Compound, Symmetry, Theory, EFG V_zz (Rh) [×10²¹ V/m²], Quadrupole asymmetry parameter for rhodium, EFG V_zz (Sb) [×10²¹ V/m²], Quadrupole asymmetry parameter for antimony, Sb quadrupolar coupling constant C_Q (absolute value) [MHz], Position of the highest-frequency peak in the antimony NQR spectrum [MHz]
rhodium antimonide (RhSb), Pnma, r²SCAN, -1.14, 0.60, 13.4, 0.73, 176, 48.7